Computed values

Q: What does PET-MAD, anharmonic (SCPH), on a structure that the potential relaxed and DFT didn't give for Mg₂AgSbTe (space group P3m1) (temperature: 600)?
A: The F_vib(600 K, SCPH, MLIP) is -219.2 meV/atom, the SCPH vibrational entropy S_vib at 600 K (MLIP) is 297.5 J/(mol K) and the lowest temperature of dynamical stability from SCPH with an MLIP is 830 K.

Task: estimate the a learned potential, harmonic, on a structure that the potential relaxed and DFT didn't result for BaSb2O4 (space group Pccn).
Answer: upper-to-lower edge frequency ratio of the lowest phonon band gap (machine-learning potential, 1 if no gap) 1.03, zero-point energy from a machine-learned potential 51.5 meV/atom and vibrational entropy at 298 K from a machine-learning potential 192.5 J/(mol K)